TaRuN [P4/nmm] by PBEsol -> volume of the conventional unit cell (Z = 2) 70.65 Å³
MnCo3 [P63/mmc] by r2SCAN (remark: doubtful) -> unit cell volume (8 atoms) 92.66 Å³
Ba4AsI5 [C2/m] by HSE06 -> conventional cell volume (Z = 2) 999.9 Å³
trigonal GeSb2Te4 by PBE -> volume of the unit cell (hexagonal axes) 638.7 Å³, number of atoms in the cell 21
CuGaSi2O6 [C2/c] by PBE -> volume of the conventional unit cell 563.1 Å³, number of atoms in the cell 40
MgAlB4 [P6/mmm] by PET-MAD-S 1.6 (machine-learned potential) -> cell volume (6 atoms) 52.95 Å³
ZrTi3Si8 [Amm2] by SevenNet-l3i5 (machine-learned potential) -> conventional cell volume 359.4 Å³, number of atoms in the cell 24
ZnRuS4 [P21/c] by HSE06 -> conventional cell volume (12 atoms) 192.2 Å³
ZrGeO3 [R-3] by r²SCAN+U+rVV10 -> volume of the conventional unit cell (hexagonal axes) 467.1 Å³, number of formula units Z 6
TeO3 [R-3c] by r2SCAN -> volume of the unit cell (hexagonal axes, 24 atoms) 275.6 Å³
MgAl7 [R-3m] by PET-OMAD-S (machine-learned potential) -> unit cell volume (hexagonal axes) 404.0 Å³, number of atoms in the cell 24
Ca4P2Se [Cc] by r2SCAN -> cell volume V (28 atoms) 675.4 Å³
LaMo2Si2C [P4/mmm] by r2SCAN -> cell volume V (Z = 1) 98.28 Å³, volume per atom 16.38 Å³
LaRhSi [P213] by r2SCAN -> unit cell volume (Z = 4) 261.2 Å³
Sr(OH)2 [Pnma] by RPBE (remark: it relaxed far from the starting structure) -> unit cell volume 300.6 Å³, number of formula units Z 4
α-PdCl2 by r²SCAN+rVV10 -> unit cell volume 134.6 Å³, number of formula units Z 2
Na4CuAgCl6 [Cmmm] by PBEsol -> cell volume V 492.3 Å³, number of atoms in the cell 24, volume per atom 20.51 Å³
FeScAlCrTe6 [P21/m] by r²SCAN+rVV10 -> volume of the unit cell 1088 Å³, number of formula units Z 4
HgCd2ZnSb4 [Pc] by HSE06 -> volume of the unit cell 450.4 Å³, number of atoms in the cell 16, volume per atom 28.15 Å³
CaV4O11 [C2/m] by r2SCAN -> unit cell volume (Z = 4) 901.8 Å³
CuCrS2 [R3m] by r2SCAN -> unit cell volume (hexagonal axes, 12 atoms) 196.1 Å³
YPd2P2 [P4/nmm] by WC -> unit-cell volume (Z = 2) 167.9 Å³
Hf2AlC MAX phase [P63/mmc] by r2SCAN -> volume of the conventional unit cell 132.3 Å³, number of formula units Z 2
ZrNb3C2N2 [P3m1] by r2SCAN -> volume of the unit cell 92.66 Å³, number of atoms in the cell 8